- amorphous SiO2/largely crystalline HfO2 with an oxide layer whose cations are 50% La and 50% Th: DFT-r2SCAN (remark: a learned potential made the glass) threshold shift -0.472 V, added thickness 3.063 Å, energy per cation from its crystalline oxide -0.008 eV
- amorphous SiO2/largely crystalline HfO2 with an oxide layer whose cations are 75% Ga and 25% Tl: DFT-r2SCAN (remark: a learned potential made the glass) threshold shift -0.435 V, added thickness 2.247 Å, energy per cation from its crystalline oxide -0.034 eV
- amorphous SiO2/largely crystalline HfO2 with an oxide layer whose cations are 75% Pm and 25% Ce: DFT-r2SCAN (remark: a learned potential made the glass) threshold shift -0.546 V, added thickness 2.714 Å, energy per cation from its crystalline oxide -0.114 eV